fluorite-type LaH2 [Fm-3m] by r2SCAN -> ρ(300 K) for 8 nm × 8 nm wire from r2SCAN 37.2 μΩ-cm